α-trilithium borate; RPBE; static dielectric constant 7.8 [expt.: static permittivity 5 (ceramic, microwave frequency, sintered at 600 C)]